Calculated properties

Compound, Space group, Method, Colour CIELAB (L*), Colour CIELAB (a*), Colour CIELAB (b*), Colour CIELAB (C*)
Ti3Mn2Rh, "P4/mmm, tetragonal", r²SCAN, 78, 2, 1, 2
AuSn4, "I4_1/a, tetragonal", r²SCAN, 90, 1, 1, 1
Rh5Be7, "Immm, orthorhombic", r²SCAN, 77, -1, 0.00, 1
Y6SnTe5, "C2/m, monoclinic", r2SCAN+rVV10, 61, -6, 1, 6
VFe2, "I4/mmm, tetragonal", r²SCAN, 77, 0.00, -1, 1
MgIrPdGa, "F-43m, cubic", r²SCAN, 78, 0.00, 7, 7
Zn6Ga8Al, P-31m, r²SCAN, 94, -1, 0.00, 1
ZnIn, Pm-3m, r²SCAN, 99, 0.00, 0.00, 0.00
Ba3Si2N4, "Imma, orthorhombic", r²SCAN, 45, 7, -3, 8
Pt2InBi, "P-6m2, hexagonal", r²SCAN, 83, -2, 8, 8
InZrTe2, P-3m1, r2SCAN+rVV10, 64, 12, 1, 12
BaAg3In2, Cmcm, r²SCAN, 80, 1, 0.00, 1
Sr2Zn3Ga2, "C2/m, monoclinic", r²SCAN, 77, 6, 4, 7
Pt2RhIn, "P4/mmm, tetragonal", r²SCAN, 83, -5, 4, 7
Hf5Zr2N2, "C2/m, monoclinic", r²SCAN, 78, 0.00, 5, 5
Ba3Mg2Bi4, C2/m, r2SCAN+rVV10, 70, -1, -4, 4
Mg5BiSb2, "Immm, orthorhombic", r2SCAN+rVV10, 72, 1, 0.00, 1
MoPd4Cu, "Pmmm, orthorhombic", r²SCAN, 86, -1, -1, 1
AgAuTe2, "C2/m, monoclinic", r2SCAN+rVV10, 81, -5, 18, 19
Sr2Ir4ZnSb3, P-4m2, r²SCAN, 78, -1, 8, 8
CaRhAs, "I4/mmm, tetragonal", r²SCAN, 72, -5, 1, 5
Ca3MgAu6Ge4, "Imm2, orthorhombic", r²SCAN, 77, 0.00, -3, 3
B2 PrCd, -, r²SCAN, 78, 0.00, 5, 5
Pt2ZnGa4, "R-3m, rhombohedral", r²SCAN, 81, 5, 8, 10